Formula  Space group  Functional  Average DOS within approximately ±0.2 eV of the Fermi level [states/eV per atom]
As1 Ti1  P6₃/mmc  HSE06  0.317
Ag3 Al4 Ni1  P4/mmm  r2SCAN+rVV10  0.294